{"formula": "orthorhombic PtPdAgMg", "sg": "Pmmm, orthorhombic", "xc": "HSEsol", "cell volume V [Å³]": 61.53, "number of atoms in the cell": 4}
{"formula": "Nb2Ru", "sg": "P-3m1", "xc": "DFT-PBEsol", "cell volume V [Å³]": 96.00, "number of formula units Z": 2, "volume per atom [Å³]": 16.00}
{"formula": "Hf3CN2", "sg": "Immm", "xc": "PET-OMat-S (machine-learned potential)", "cell volume V [Å³]": 143.7, "number of atoms in the cell": 12}
{"formula": "cubic W4NiGaS8", "sg": "F-43m, cubic", "xc": "GFN1-xTB (tight binding)", "cell volume V (Z = 4) [Å³]": 1012, "volume per atom [Å³]": 18.08}
{"formula": "orthorhombic TiGeO4", "sg": "Cmmm, orthorhombic", "xc": "DFT-PBE", "cell volume V [Å³]": 123.2, "number of atoms in the cell": 12, "volume per atom [Å³]": 10.27}
{"formula": "rhombohedral V2Mn3CoPb2", "sg": "R3m, rhombohedral", "xc": "r²SCAN+rVV10", "cell volume V (hexagonal axes) [Å³]": 328.0, "number of formula units Z": 3}
{"formula": "monoclinic Ta3NbGe2Se2", "sg": "C2, monoclinic", "xc": "PET-MAD-S 1.6 (machine-learned potential)", "cell volume V [Å³]": 280.0, "number of formula units Z": 2}
{"formula": "KLi2AcAs2", "sg": "P-3m1", "xc": "r²SCAN+rVV10", "cell volume V [Å³]": 152.9, "number of atoms in the cell": 6}
{"formula": "orthorhombic Cd2Mg2STe3", "sg": "Amm2, orthorhombic", "xc": "DFT-PBEsol", "cell volume V [Å³]": 495.0, "number of formula units Z": 2}
{"formula": "Rb3Au2I", "sg": "Immm", "xc": "r²SCAN+D3(BJ)-ATM+SOC", "cell volume V [Å³]": 526.5, "number of formula units Z": 2, "volume per atom [Å³]": 43.88}
{"formula": "NiSi2", "sg": "Fm-3m", "xc": "DFT-PBEsol", "cell volume V (12 atoms) [Å³]": 156.6}
{"formula": "rhombohedral Cd2AsCl", "sg": "R3m, rhombohedral", "xc": "DFT-PBE", "cell volume V (hexagonal axes) [Å³]": 374.6, "number of atoms in the cell": 12}
{"formula": "K2Fe12P7", "sg": "P-6", "xc": "DFT-PBE", "cell volume V (21 atoms) [Å³]": 263.8, "volume per atom [Å³]": 12.56}
{"formula": "orthorhombic Rb2MgI3Cl", "sg": "Immm, orthorhombic", "xc": "DFT-PBEsol", "cell volume V (14 atoms) [Å³]": 527.0}
{"formula": "monoclinic CdNiTe2", "sg": "Cm, monoclinic", "xc": "DFT-PBEsol", "cell volume V [Å³]": 218.5, "number of atoms in the cell": 8}
{"formula": "hexagonal InSH", "sg": "P-6m2, hexagonal", "xc": "DFT-r2SCAN", "cell volume V [Å³]": 43.61, "number of formula units Z": 1, "volume per atom [Å³]": 14.54}
{"formula": "orthorhombic TiAl (titanium aluminide)", "sg": "Pnma, orthorhombic", "xc": "PET-OMAD-S (machine-learned potential)", "cell volume V (8 atoms) [Å³]": 127.0, "volume per atom [Å³]": 15.87}
{"formula": "hexagonal Zn2SSe", "sg": "P6_3mc, hexagonal", "xc": "Stillinger-Weber (force field)", "cell volume V [Å³]": 171.4, "number of atoms in the cell": 8}
{"formula": "rhombohedral Ca2BiSbO6", "sg": "R-3, rhombohedral", "xc": "DFT (LDA)", "cell volume V (hexagonal axes, 30 atoms) [Å³]": 407.2}
{"formula": "monoclinic HfSnS2Se2", "sg": "Pm, monoclinic", "xc": "optB88-vdW", "cell volume V (6 atoms) [Å³]": 153.3}
{"formula": "pyrochlore La2Hf2O7", "sg": "Fd-3m", "xc": "r²SCAN0", "cell volume V [Å³]": 1238, "number of atoms in the cell": 88}
{"formula": "monoclinic SnMnO4", "sg": "P2_1/c, monoclinic", "xc": "DFT-r2SCAN", "cell volume V [Å³]": 127.6, "number of formula units Z": 2, "volume per atom [Å³]": 10.64}
{"formula": "tetragonal HfPdAg", "sg": "I4mm, tetragonal", "xc": "DFT-r2SCAN", "cell volume V (Z = 2) [Å³]": 105.0}
{"formula": "trigonal ZrSi4C5", "sg": "P3m1, trigonal", "xc": "MACE-MPA-0 (machine-learned potential)", "cell volume V (10 atoms) [Å³]": 116.5, "volume per atom [Å³]": 11.65}
{"formula": "orthorhombic Sr2NiGa5Si", "sg": "Cmcm, orthorhombic", "xc": "DFT-PBEsol", "cell volume V [Å³]": 702.7, "number of atoms in the cell": 36}
{"formula": "Y2NBr3", "sg": "C2/m", "xc": "DFT-PBEsol", "cell volume V [Å³]": 624.8, "number of formula units Z": 4, "volume per atom [Å³]": 26.03}
{"formula": "trigonal Pb2MgS3", "sg": "P-3m1, trigonal", "xc": "PET-OMAD-S (machine-learned potential)", "cell volume V [Å³]": 137.0, "number of formula units Z": 1, "volume per atom [Å³]": 22.83}
{"formula": "cubic BaSrGaSbO6", "sg": "F-43m, cubic", "xc": "r²SCAN+rVV10", "cell volume V (40 atoms) [Å³]": 501.6}
{"formula": "trigonal CsCdTlCl6", "sg": "P312, trigonal", "xc": "r²SCAN+rVV10", "cell volume V (Z = 1) [Å³]": 304.4, "volume per atom [Å³]": 33.82}
{"formula": "triclinic CF5NS2", "sg": "P-1, triclinic", "xc": "r²SCAN+D3(BJ)", "remark": "doubtful: two programs disagree under rev-vdW-DF2", "cell volume V (18 atoms) [Å³]": 257.0}
{"formula": "TiPtPd2", "sg": "P4/mmm", "xc": "HISS", "cell volume V (4 atoms) [Å³]": 58.54}
{"formula": "Ba2MgBi2", "sg": "Ibam", "xc": "r²SCAN+rVV10", "cell volume V (20 atoms) [Å³]": 783.0}